DFT results

Fe₂(PO₄)₃ [No. 167] was studied in r2SCAN+U, where its bulk modulus K equals 86 GPa.
Within HSE06, Rh₂Mg₂Sn [No. 164] is found to have a bulk modulus K of 106 GPa.
CsTbTe4 [P4/nbm] was studied in r2SCAN, where its bulk modulus K equals 29 GPa.
Within r2SCAN+rVV10, SrRhSb₂ [No. 63] is found to have a bulk modulus K of 72 GPa.
Within r2SCAN, MgZnBr4 [P2/m] is found to have a bulk modulus K of 15 GPa.
paraelectric SbSI was studied in PBEsol, Reuss's bound, as under hydrostatic pressure, where its bulk modulus K equals 17 GPa.